Computed values

1. diamond (carbon), Cl_{i} center: r2SCAN with HSE06 band edges transition level above valence band (+1/0) 1.89 eV, transition level below conduction band (+1/0) 3.42 eV, transition level above valence band (0/-1) 3.10 eV, transition level below conduction band (0/-1) 2.21 eV
2. triclinic C6H3N2SBr [P-1], V_{H} center, Wyck. 2i, x/a = 0.16, y/b = 0.39, z/c = 0.13: HSE06 (remark: further charges may be stable) transition level above valence band (0/-1) 2.97 eV, transition level below conduction band (0/-1) 0.27 eV
3. monoclinic Mg2Ge3O8 [C2/m], Mg_{Ge} center, 2a (0, 0, 0): r2SCAN with HSE06 band edges (remark: further charges may be stable) transition level above valence band (-1/-2) 2.08 eV, transition level below conduction band (-1/-2) 3.24 eV
4. CaFe2O4-type strontium indate, La_{Sr} center: r2SCAN with HSE06 band edges (remark: further charges may be stable) transition level above valence band (+1/0) 3.44 eV, transition level below conduction band (+1/0) 0.02 eV
5. cubic ordered ZnSe0.875S0.125 [F-43m], S_{i} center: HSE06 transition level above valence band (+1/0) 0.25 eV, transition level below conduction band (+1/0) 2.21 eV
6. rhombohedral ordered Mg0.5Zn0.5Se0.5S0.5 [R3m], Li_{Mg} center: r2SCAN with HSE06 band edges (remark: further charges may be stable) transition level above valence band (0/-1) 0.57 eV, transition level below conduction band (0/-1) 2.45 eV
7. diamond cubic silicon [Fd-3m], Se_{Si} center: r2SCAN transition level above valence band (+2/+1) 0.22 eV, transition level above valence band (+1/0) 0.58 eV [lab value: Si (Fd-3m): defect level below the conduction band 0.3 eV (for Se, double donor, D0 to D+, DLTS), defect level below the conduction band 306.63 meV (for Se, neutral substitutional donor, ground state 1s(A1), photothermal ionisation spectroscopy)]
8. 2H-aluminum nitride, Mg_{Al}-Ca_{Al}: r2SCAN transition level above valence band (+1/0) -0.09 eV, transition level above valence band (0/-1) 0.49 eV, transition level above valence band (-1/-2) 1.45 eV
9. delafossite copper gallium oxide, Cu_{Ga} center: DD-RSH-CAM (remark: further charges may be stable) transition level above valence band (0/-1) 0.22 eV, transition level below conduction band (0/-1) 2.95 eV
10. triclinic C16H15NO3S2 [P-1], V_{O} center, Wyck. 2i, x/a = 0.31, y/b = 0.59, z/c = 0.28: DD-RSH-CAM transition level above valence band (0/-1) 4.19 eV, transition level below conduction band (0/-1) 0.65 eV, transition level above valence band (-1/-2) 4.39 eV, transition level below conduction band (-1/-2) 0.45 eV
11. ZnAlAsS [R3m], Al vacancy: HSE06 transition level above valence band (0/-1) 0.73 eV, transition level below conduction band (0/-1) 1.53 eV, transition level above valence band (-1/-2) 1.10 eV, transition level below conduction band (-1/-2) 1.17 eV, transition level above valence band (-2/-3) 1.82 eV, transition level below conduction band (-2/-3) 0.45 eV
12. tetragonal CuAl3P2Se2 [P-4m2], V_{Al} center, Wyck. 2f, x/a = 0.5, y/b = 0.5, z/c = 0.26: r2SCAN with HSE06 band edges (remark: further charges may be stable) transition level above valence band (-2/-3) 1.12 eV, transition level below conduction band (-2/-3) 0.78 eV